Task: estimate the r2SCAN+rVV10 result for Hf2Te3 in C2/m.
Answer: plasma frequency 1.37 eV, rms Fermi velocity 2.22 ×10⁵ m/s, resistivity times mean free path 63.7 ×10⁻¹⁶ Ω m², lowest plasma frequency 1.05 eV, highest plasma frequency 1.55 eV and resistivity times mean free path along best axis 52.3 ×10⁻¹⁶ Ω m²

Task: estimate the r2SCAN meta-GGA result for the yttrium magnesium titanium sulfide Y₃Mg₂TiS₈ in R3̄m, #166 (at 600 kelvin).
Answer: lattice thermal conductivity (a) 3.4 W/(m K), lattice thermal conductivity (b) 3.4 W/(m K) and lattice thermal conductivity (c) 3.3 W/(m K)

Task: estimate the PET-OMat-S (machine-learned potential) result for the lutetium osmium aluminum boride LuOs₂Al₂B in P4/mmm, #123.
Answer: bulk modulus 160 GPa

Q: What does r2SCAN+rVV10 give for the thallium barium cerium chloride Tl₂BaCeCl₈ in Pmmm, #47?
A: The formation energy is -2.09 eV/atom.

Q: What does r2SCAN+U+rVV10 give for Cu3PdCl8 in C2/m?
A: The energy above hull is 15 meV/atom and the density is 3.67 g/cm³.

Task: estimate the r2SCAN meta-GGA result for Li₂ZrN₂ (lithium zirconium nitride) in P3̄m1, #164 (at 300 kelvin).
Answer: lattice thermal conductivity 13 W/(m K), isotopically pure lattice thermal conductivity 14 W/(m K), lattice thermal conductivity in 100 nm grains 8.7 W/(m K), lattice thermal diffusivity 4.6 mm²/s, isochoric heat capacity 2.92 MJ/(m³ K) and heat capacity weighted anharmonic linewidth percent of frequency 2.0

When MgSe (zincblende, F-43m) is measured, the band gap is 4.0 eV.
Q: What does HSE06 hybrid DFT give for NiAs-type MgSe in P63/mmc?
A: The calculated smallest direct gap is 3.433 eV.

Task: estimate the r2SCAN meta-GGA result for FeCo₃Ni₃ intermetallic in P6₃/m, #176.
Answer: density of states within about 0.4 eV of the Fermi level 0.666 states/eV per atom, spin polarisation near the Fermi level -58.04 % and largest spin moment on one atom 2.993 μB

Task: estimate the r2SCAN meta-GGA result for the strontium gold antimonide SrAu₅Sb₂ in Immm, #71.
Answer: reflectance (450 nm) 49 %, reflectance (550 nm) 55 %, reflectance (633 nm) 58 % and reflectance (650 nm) 58 %

Task: estimate the r2SCAN meta-GGA result for KNa2GaO3 in Pnma.
Answer: mean phonon frequency (K) 134 cm-1, mean phonon frequency (Na) 203 cm-1, mean phonon frequency (Ga) 252 cm-1 and mean phonon frequency (O) 373 cm-1

Q: What does r2SCAN meta-GGA give for Cu₄Au₃Al intermetallic in Immm, #71?
A: The bulk modulus is 156 GPa.

Task: estimate the r2SCAN meta-GGA result for MgNbOsAl intermetallic in F4̄3m, #216.
Answer: calculated least direct gap with spin-orbit coupling 1.18 eV

Task: estimate the r2SCAN meta-GGA result for TbPtIn intermetallic in P6̄2m, #189.
Answer: electron phonon coupling lambda 0.73, three lowest branches share of lambda 21 %, superconducting temperature without 4f moments 3.3 K, superconducting temperature anisotropic without 4f moments 3.8 K, superconducting temperature by McMillan's formula without 4f moments 3.6 K and superconducting temperature by Allen and Dynes formula without 4f moments 3.7 K

Task: estimate the r2SCAN+U result for the Cs 3d5/2 photoelectron line of CsCrCl₃ (cesium chromium trichloride) in C2/c, #15.
Answer: binding energy from the valence band top 723.78 eV

Q: What does r2SCAN meta-GGA give for Mg₂CuIn₈ intermetallic in P4/mmm, #123?
A: The absorption of a small sphere in water (400 to 700 nm) is 4.5 μm²/μm³ and the absorption of a small sphere in water (700 to 1350 nm) is 1.3 μm²/μm³.

Q: What does HSE06 hybrid DFT give for As₂BaLaSe₆ in P2₁/c, #14?
A: The calculated band gap is 1.74 eV.

Task: estimate the r2SCAN meta-GGA result for Ti₃Pt₅ intermetallic in Ibam, #72.
Answer: formation energy -1.02 eV/atom

Q: What does r2SCAN meta-GGA give for AgO₄STl in P6₃, #173?
A: The volume is 17.1 Å³/atom.

Q: What does r2SCAN meta-GGA give for the (111) face of hafnium tin oxide HfSnO₄ in P2/c, #13?
A: The surface energy is 1.39 J/m2.

Q: What does r2SCAN+rVV10 give for the silver copper indium telluride AgCuIn₂Te₄ in I4̄, #82 (remark: without LO-TO splitting)?
A: The highest zone-center phonon frequency is 175 cm-1.

Task: estimate the r2SCAN+rVV10 result for the cesium scandium plutonium telluride Cs₃Sc₂PuTe₆ in C2/m, #12.
Answer: energy above hull 9 meV/atom, cohesive energy 3.93 eV/atom, density 5.57 g/cm³ and formation energy with spin-orbit coupling -1.458 eV/atom

Task: estimate the HSE06 hybrid DFT result for the (110) face of Al₂GeO₅ in Cmcm, #63 (terminated by 2 O over O, from the bulk band edges).
Answer: surface ionization energy 8.36 eV

Task: estimate the r2SCAN meta-GGA result for the tantalum iridium silicide TaIrSi in F4̄3m, #216.
Answer: isochoric specific heat at 298 K 0.169 J/(g K)

Q: What does r2SCAN+U give for SrCrF4 in I4/mcm?
A: The bulk modulus is 72 GPa.

Task: estimate the r2SCAN meta-GGA result for Mg₃InGa₃ intermetallic in C2/m, #12.
Answer: absorption of a small sphere in water (400 to 700 nm) 7.8 μm²/μm³ and absorption of a small sphere in water (700 to 1350 nm) 2.9 μm²/μm³

Task: estimate the r2SCAN meta-GGA result for Ti2RhPt5 in Pbam.
Answer: field gradient Vzz (Ti) 0.08 ×10²¹ V/m², field gradient's asymmetry (Ti) 0.24, quadrupole coupling size (Ti) 0.487 MHz, highest NQR line (Ti) 0.104 MHz and field gradient Vzz (Rh) -3.47 ×10²¹ V/m²

Task: estimate the r2SCAN meta-GGA result for Ca₃Cu₉Ga₂ intermetallic in Immm, #71.
Answer: states at the Fermi level per eV per atom of its element (Ca 3d) 0.35, states at the Fermi level per eV per atom of its element (Cu 3d) 0.10, states at the Fermi level per eV per atom of its element (Ga 4s) 0.050 and states at the Fermi level per eV per atom of its element (Ga 4p) 0.80

Task: estimate the r2SCAN+rVV10 result for C₂₄H₃₂N₁₀O₁₀Zn in P1̄, #2.
Answer: field gradient Vzz (Zn) 3.92 ×10²¹ V/m², field gradient's asymmetry (Zn) 0.82, quadrupole coupling size (Zn) 11.6 MHz and highest NQR line (Zn) 3.15 MHz

Q: What does r2SCAN meta-GGA give for Al₂O₁₂PbSe₄ in P1, #1?
A: The field gradient Vzz (Pb) is 14.2 ×10²¹ V/m² and the field gradient's asymmetry (Pb) is 0.22.

Task: estimate the r2SCAN meta-GGA result for ScZnIn intermetallic in P6₃/mmc, #194.
Answer: electrons per atom (filled shells, In 5p) 3.0 and band centre from the Fermi level (filled shells, In 5p) -2.70 eV

Q: What does r2SCAN meta-GGA give for NaH₂PO₄·H₂O in Pna2₁, #33?
A: The electron mass (along a) is 0.53 m_e, the electron mass (along b) is 0.53 m_e and the electron mass (along c) is 0.54 m_e.

Task: estimate the r2SCAN with spin–orbit coupling result for free holes in beta-zirconium nitride iodide (remark: The undoped crystal's own electrons and holes change the coefficient by 10 μV/K or more up to 10¹⁸ per cm³ at 600 K and up to 10¹⁹ at 900 K, and the second set's often at heavier doping and lower temperature too. Those values hang on the gap, and on giving electrons and holes the same relaxation time. r2SCAN usually makes a gap too narrow. HSE06 gives these bands a gap of 1.07 eV).
Answer: highest power factor over relaxation time (300 K) 4.1 ×10¹⁰ W/(m K² s), highest power factor over relaxation time (600 K) 11 ×10¹⁰ W/(m K² s) and highest power factor over relaxation time (900 K) 19 ×10¹⁰ W/(m K² s)